Computed values

Compound, Space group, Functional, Net moment [μB/formula unit]
Ca3LaCr2Ti2O12, P1, DFT-HSE06, 0.00
Fe2CoPd, R-3m, DFT-r2SCAN, 8.2
BaSrV2O6, P6_3/mmc, DFT-r2SCAN, 0.00
Cu2HgO4, C2/m, DFT-r2SCAN, 0.00